DFT results

La8CuZn2 [C2/m] / r2SCAN meta-GGA / electric field gradient V_zz at Cu 1.09 ×10²¹ V/m² / copper electric field gradient (EFG) asymmetry parameter 0.54 / abs(C_Q) for Cu 5.79 MHz / highest NQR transition frequency for Cu 3.03 MHz / electric field gradient V_zz at Zn -2.84 ×10²¹ V/m² / zinc electric field gradient (EFG) asymmetry parameter 0.46
Rh5Zn2Al [I4/mmm] / r2SCAN meta-GGA / electric field gradient V_zz at Zn -0.96 ×10²¹ V/m² / zinc electric field gradient (EFG) asymmetry parameter 0.00 / abs(C_Q) for Zn 2.82 MHz / highest NQR transition frequency for Zn 0.847 MHz / electric field gradient V_zz at Al -0.45 ×10²¹ V/m² / aluminum electric field gradient (EFG) asymmetry parameter 0.00
AgCl6NpRb [No. 163] / r2SCAN+U / electric field gradient V_zz at Cl -4.88 ×10²¹ V/m² / chlorine electric field gradient (EFG) asymmetry parameter 0.63 / abs(C_Q) for Cl 9.64 MHz / highest NQR transition frequency for Cl 5.13 MHz
HfNi15Sn4 [No. 123] / r2SCAN meta-GGA / electric field gradient V_zz at Hf 4.85 ×10²¹ V/m² / hafnium electric field gradient (EFG) asymmetry parameter 0.00 / abs(C_Q) for Hf 395 MHz / highest NQR transition frequency for Hf 84.7 MHz
AgCl6MoTl2 [No. 166] / r2SCAN+U+rVV10 / electric field gradient V_zz at Ag -0.81 ×10²¹ V/m² / silver electric field gradient (EFG) asymmetry parameter 0.03
AsBaN [No. 12] / r2SCAN+rVV10 / electric field gradient V_zz at Ba 9.70 ×10²¹ V/m² / barium electric field gradient (EFG) asymmetry parameter 0.74 / abs(C_Q) for Ba 55.3 MHz / highest NQR transition frequency for Ba 30.1 MHz / electric field gradient V_zz at As 28.1 ×10²¹ V/m² / arsenic electric field gradient (EFG) asymmetry parameter 0.53
InLaNi [No. 62] / r2SCAN meta-GGA / electric field gradient V_zz at La 9.98 ×10²¹ V/m² / lanthanum electric field gradient (EFG) asymmetry parameter 0.27 / abs(C_Q) for La 49.7 MHz / highest NQR transition frequency for La 10.6 MHz / electric field gradient V_zz at Ni 8.04 ×10²¹ V/m² / nickel electric field gradient (EFG) asymmetry parameter 0.29
AlCu3Y3 [No. 12] / r2SCAN meta-GGA / electric field gradient V_zz at Al 1.50 ×10²¹ V/m² / aluminum electric field gradient (EFG) asymmetry parameter 0.98 / abs(C_Q) for Al 5.32 MHz / highest NQR transition frequency for Al 1.41 MHz
ordered Pb2AsS3I0.5Cl0.5 [No. 31] / r2SCAN+rVV10 / electric field gradient V_zz at I 11.8 ×10²¹ V/m² / iodine electric field gradient (EFG) asymmetry parameter 0.40 / abs(C_Q) for I 196 MHz / highest NQR transition frequency for I 57.1 MHz / electric field gradient V_zz at Cl 5.92 ×10²¹ V/m² / chlorine electric field gradient (EFG) asymmetry parameter 0.20
BaF6Ge2 [No. 15] / r2SCAN meta-GGA / electric field gradient V_zz at Ba 9.45 ×10²¹ V/m² / barium electric field gradient (EFG) asymmetry parameter 0.47 / abs(C_Q) for Ba 53.9 MHz / highest NQR transition frequency for Ba 27.9 MHz / electric field gradient V_zz at Ge -19.5 ×10²¹ V/m² / germanium electric field gradient (EFG) asymmetry parameter 0.24
Ag4Au5Zn [No. 123] / r2SCAN meta-GGA / electric field gradient V_zz at Zn -1.50 ×10²¹ V/m² / zinc electric field gradient (EFG) asymmetry parameter 0.00 / abs(C_Q) for Zn 4.41 MHz / highest NQR transition frequency for Zn 1.32 MHz
Br6GeNa2Pb [No. 146] / r2SCAN+rVV10 / electric field gradient V_zz at Pb 0.94 ×10²¹ V/m² / lead electric field gradient (EFG) asymmetry parameter 0.00 / electric field gradient V_zz at Ge -0.15 ×10²¹ V/m² / germanium electric field gradient (EFG) asymmetry parameter 0.00 / abs(C_Q) for Ge 0.713 MHz / highest NQR transition frequency for Ge 0.119 MHz